Calculated properties

At the r²SCAN0 level, a neutral tungsten vacancy in Ba3WO5Cl2 (No. 11) (cell size N_atoms = 44) shows a calculated maximum gap around the Fermi energy of 2.365 eV, a calculated energy gap between occupied and unoccupied states of 2.238 eV, a net spin magnetic moment per cell of 2 Bohr magnetons and a largest atomic spin magnetic moment of 0.533 Bohr magnetons.
According to HSE06, Sr on B's site in h-BN (P63/mmc) has a charge-state transition level (+/0) referenced to the VBM of 1.46 eV, a charge-state transition level (+/0) under the CBM of 4.06 eV, a charge-state transition level (0/-) referenced to the VBM of 2.40 eV and a charge-state transition level (0/-) under the CBM of 3.11 eV.
According to r²SCAN, Cu7Au (Fm-3m) has a volume of 12.3 Å³ per atom.
At the HSE06 level, Nb2Fe (No. 140) shows a calculated E_gap of 0.00 eV.
At the r²SCAN level, IrSe2F (C2/m) shows a volume of 18.8 Å³ per atom.
At the r²SCAN level, In2O3(001) (No. 12) shows a surface formation energy of 0.89 J m-2.
At the ensemble Monte Carlo (on r²SCAN's valleys corrected by HSE06) level, HgZn2Se3 (No. 36) (bands: hse06, direction: fastest, kelvin: 300, field: 100, length: 50) shows an average electron transit velocity for the first 50 nm traveled in a 100 kV/cm field of 3.99 10⁷ cm/s and a Monte Carlo electron mobility along the field of 1100 cm2/V·s.
At the r²SCAN level, Sc3MgAl (Cmcm) shows a magnitude of the Al quadrupole coupling constant of 0.639 MHz and a highest-frequency Al NQR line of 0.190 MHz.